First-principles data

Heusler InNi₂Ti was studied in LAK, where its unit-cell volume equals 235.5 Å³ and its number of formula units Z equals 4.
Within r²SCAN, BaGe₃O₁₀Sc₂ in P2₁/m, no. 11 is found to have a unit-cell volume of 424.6 Å³ and a number of atoms in the cell of 32.
Ag₂BaP₂Sr in P3̄m1, no. 164 was studied in B3PW91, where its unit-cell volume equals 149.7 Å³ and its number of atoms in the cell equals 6.
Within r²SCAN+U, MgO₄Sc₂ in P1̄, no. 2 is found to have a unit-cell volume of 236.2 Å³, a number of formula units Z of 3 and a volume per atom of 11.25 Å³.